Computed values

r2SCAN gives orthorhombic ordered Ba₀.₅Sr₀.₅Si₂ (Immm, #71) an enthalpy of formation of -0.37 eV atom⁻¹.

r2SCAN gives monoclinic AlMg₁₁Sr (C2/m, #12) an average Bader volume of Sr of 22.8 Å^3, an average Bader volume of Mg of 17.1 Å^3 and an average Bader volume of Al of 67.5 Å^3.

r2SCAN+rVV10 predicts that monoclinic C₉H₈Br₂O₃ (P2₁, #4) has a hull distance of 345 meV atom⁻¹, an energy of cohesion of 4.71 eV atom⁻¹ and a density of 2.27 g cm⁻³.

r2SCAN+rVV10 with HSE06 band edges predicts that Al_Sn in orthorhombic SnAg₂Se₂S (Cmc2₁, #36) has an E(0/-) - E_VBM of 0.19 eV and an E_CBM - E(0/-) of 0.62 eV.

r2SCAN gives tetragonal Al₂InY₂ (P4/mbm, #127) a ρλ product along the least favorable axis of 23.3 ×10⁻¹⁶ Ω m².

r2SCAN gives tetragonal Sn₂Pd₂Y (P4/nmm, #129) a G-modulus of 20.7 GPa, an elastic modulus of 58.2 GPa, a Poisson's ratio (μ) of 0.41, a density of 8.30 g cm⁻³, a modulus of hydrostatic compression of 103 GPa and a universal anisotropy of 0.22.

SevenNet-l3i5 (machine-learned potential) predicts that TaRuNiZn (F-43m) has a lowest optical phonon frequency at Γ (imaginary shown as negative) of 120.3 1/cm.

r2SCAN gives rorisite (CaClF) (P4/nmm) an ωLO,max of 440 1/cm.

r2SCAN gives the monoclinic Cs₃YbS₃O₁₂ (0 1 0) surface (Cc, #9) (CsO-terminated, with Cs beneath, from the bulk band edges) a valence band maximum below the vacuum level of 6.06 eV.

r2SCAN+U gives rhombohedral Rb₃CrO₆H₆ (R-3c, #167) a Néel point of 1.0 K, a mean-field transition temperature TMF of 4.0 K, a paramagnetic Curie temperature θp of -4.0 K, an energy span of the magnon dispersion of 0.69 meV, a maximum magnon velocity of 0.59 km/s and a magnon velocity (minimum) of 0.09 km/s.

r2SCAN gives hexagonal AlMnMg₁₄ (P-6m2, #187) an electron occupation of the 3d subshell per manganese atom of 5.6, an occupied Mn 3d band center relative to the Fermi level of -3.55 eV, an electron occupation of the 3p subshell per aluminum atom of 3.6 and an occupied Al 3p band center relative to the Fermi level of -2.64 eV.

r2SCAN gives the orthorhombic Mo₅Ta₃ (0 0 1) surface (Immm, #71) (Mo-terminated, with Mo beneath) an electron work function of 4.51 eV.

r2SCAN gives SrMg4Cu2 (P42/mnm) a volume of 22.0 Å^3/atom.

GW (G0W0@PBE) predicts that cubic YNaRbCsCl₆ (F-43m, #216) has a calculated direct gap Eg,dir of 7.689 eV.

r2SCAN+rVV10 predicts that neutral Ge_Sc (site 3 of 3) in triclinic Sc₅GeSe₅ (P-1, #2) (supercell size: 33 atoms) has a DOS near EF (about ±0.4 eV) of 0.202 states/eV per atom.

r2SCAN+rVV10 predicts that monoclinic Th₆As₂P₃S (C2/m, #12) has a Vzz(As) of -0.83 ×10²¹ V/m², an asymmetry parameter of the electric field gradient at As of 0.63, a size of the As NMR quadrupolar coupling CQ of 6.24 MHz, a highest zero-field quadrupole resonance frequency of the As nuclei of 3.32 MHz, a Vzz(S) of 0.45 ×10²¹ V/m² and an asymmetry parameter of the electric field gradient at S of 0.93.